DFT results

With dielectric-dependent PBE0, we obtain for a-Al2O3 on a 4H-SiC substrate (remark: a learned potential made the glass) a theoretical insulator band gap of 7.25 eV.

With dielectric-dependent PBE0, we obtain for amorphous Si0.8Hf0.2O1.71N0.19 on GaN (remark: a learned potential made the glass) a theoretical insulator band gap of 7.558 eV.